{"compound": "Ni2PtS6", "space_group": "C2/m", "system": "(20-1) surface, terminated by 3 S over Ni2Pt, from the bulk band edges", "method": "r²SCAN+rVV10", "surface ionization potential [eV]": 5.76}
{"compound": "I4/mmm Sr2TiO4(001) on F-43m GaSb(100)", "method": "r²SCAN+rVV10 with HSE06 band edges", "valence-band edge of Sr2TiO4 above that of GaSb [eV]": -3.44, "conduction-band edge of Sr2TiO4 above that of GaSb [eV]": -0.515}
{"compound": "NiSbO2", "space_group": "C2221", "system": "+3% uniaxial strain along [100], other dimensions held", "method": "MACE-MPA-0 (machine-learned potential)", "remark": "doubtful: it relaxed to a cell whose proportions differ from the given one's by over 8%", "frequency of the lowest Γ-point optical mode (negative values denote imaginary frequencies) [cm^-1]": -139.8}
{"compound": "ordered CsMn2Se1.5S0.5", "space_group": "Amm2", "method": "optB86b-vdW", "remark": "not the ground state", "density of states N(E) averaged over approximately EF ± 0.2 eV [states/eV per atom]": 0.623, "spin polarisation in the vicinity of the Fermi level [%]": 12.40, "maximum local spin moment [μ_B]": 1.379}
{"compound": "Ca2MnNi4As3", "space_group": "P-4m2", "method": "r2SCAN", "Ca 3d contribution to N(EF) in states per eV per Ca atom": 0.29, "Mn 3d contribution to N(EF) in states per eV per Mn atom": 0.31, "Ni 3d contribution to N(EF) in states per eV per Ni atom": 0.68, "As 4s contribution to N(EF) in states per eV per As atom": 0.031, "As 4p contribution to N(EF) in states per eV per As atom": 0.38}
{"compound": "TiWNi2Si2", "space_group": "P2_1/m", "system": "(010) surface, 5.4 Å thick layer", "method": "HISS", "remark": "doubtful: it includes the strain energy of another functional's geometry", "surface energy γ [J/m^2]": 2.95}
{"compound": "Co4NiCu3", "space_group": "R-3m", "system": "neutral copper on the cobalt site (next to 6 Co, 4 Cu and 2 Ni), simulation box of 32 atoms", "method": "PBEsol", "density of states N(E) averaged over approximately EF ± 0.4 eV [states/eV per atom]": 1.075, "spin polarisation in the vicinity of the Fermi level [%]": -65.30, "net spin magnetic moment per cell [μ_B]": 25.51, "maximum local spin moment [μ_B]": 1.626}
{"compound": "ordered Sc0.4Al0.4Ga0.2N", "space_group": "R-3m", "method": "AM05", "calculated energy band gap [eV]": 1.10}
{"compound": "Sc6O5", "space_group": "C2/m", "method": "isotropic Eliashberg theory in PBEsol", "superconducting Tc within the isotropic approximation to Eliashberg theory [K]": 2.3}
{"compound": "Nb2MnRu", "space_group": "Fm-3m", "method": "r2SCAN", "Nb 4d contribution to N(EF) in states per eV per Nb atom": 0.68, "Mn 3d contribution to N(EF) in states per eV per Mn atom": 1.10, "Ru 4d contribution to N(EF) in states per eV per Ru atom": 0.49}
{"compound": "Ca2AmSbO6", "space_group": "Pc", "method": "r2SCAN", "electron effective mass along a direction 8° from the reciprocal axis c* [m0]": 5.3, "me* along b [m0]": 16, "effective mass mn* for electrons 8° away from the a axis [m0]": 21}
{"compound": "BaLaBiNiO6", "space_group": "P1", "method": "HSE06", "calculated energy band gap [eV]": 1.91}